According to r²SCAN + spin-orbit coupling, valence-band holes in KSbP2O8 (space group R-3) has a Seebeck coefficient at 900 K (doping 1e+18 per cm³) of 840 μV/K, a Seebeck coefficient at 900 K (doping 1e+19 per cm³) of 642 μV/K, a Seebeck coefficient at 900 K (doping 1e+20 per cm³) of 444 μV/K and a Seebeck coefficient at 900 K (doping 1e+21 per cm³) of 245 μV/K.

At the r2SCAN meta-GGA level, GaPdLa (space group P-62m) shows a plasma frequency of 3.13 eV, a rms Fermi velocity of 3.26 ×10⁵ m/s, a resistivity times mean free path of 19.0 ×10⁻¹⁶ Ω m², a lowest plasma frequency of 2.76 eV, a highest plasma frequency of 3.76 eV and a resistivity times mean free path along best axis of 12.9 ×10⁻¹⁶ Ω m².

At the DD-RSH-CAM level, a Nb dopant on a Hf site in ordered Hf0.5Ti0.5O2 (space group P2/c) shows a transition level above valence band (+1/0) of 3.63 eV and a transition level below conduction band (+1/0) of 2.16 eV.

According to r2SCAN meta-GGA, the Co16Ta6Si7 G phase(100) surface has a work function of 4.67 eV.